Computed values

NaLiCdO2 in C2/m
functional: HSEsol
cell volume: 252.4 Å³
number of formula units Z: 4